Computed values

At the DFT-LDA level, Pt3Si7 (space group Im-3m) shows a cell volume (40 atoms) of 621.7 Å³. According to r2SCAN meta-GGA, Hf6Ta7B16 (space group Imm2) has a volume of the conventional unit cell (Z = 2) of 644.4 Å³. At the r²SCAN+U level, Y3CuO6 (space group P-1) shows a cell volume (10 atoms) of 128.8 Å³. At the PET-MAD-S 1.6+D3(BJ) (machine-learned potential) level, InS (space group C2/m) shows a unit cell volume (8 atoms) of 183.2 Å³. At the r²SCAN+D3(BJ) level, CuNiC4N4 (space group Cmcm) shows a unit cell volume of 584.2 Å³ and a number of formula units Z of 4. At the DFT (PBE) level, Al2Cu2Co (space group Imm2) shows a unit cell volume of 127.1 Å³ and a number of formula units Z of 2. At the r²SCAN+U+rVV10 level, Mn2TlRb2Cl7 (space group I4/mmm) shows a unit cell volume of 649.2 Å³ and a number of formula units Z of 2. According to r²SCAN+D4, TiSe5 (space group Cmcm) has a unit-cell volume (Z = 4) of 590.2 Å³. At the rVV10 level, CdZn3O4 (space group R-3m) shows a cell volume (hexagonal axes) of 268.0 Å³, a number of formula units Z of 3 and a volume per atom of 11.17 Å³. According to TM, In2Al2AsBi3 (space group P-4m2) has a unit cell volume of 254.9 Å³ and a number of atoms in the cell of 8. At the HSEsol level, ZrTaAg (space group P4/nmm) shows a volume of the conventional unit cell of 112.3 Å³ and a number of atoms in the cell of 6. At the SOGGA level, Pt3NiGe2 (space group Pmc2_1) (remark: doubtful: it relaxed to a cell whose proportions differ from the given one's by over 8%) shows a unit-cell volume of 172.9 Å³, a number of atoms in the cell of 12 and a volume per atom of 14.41 Å³.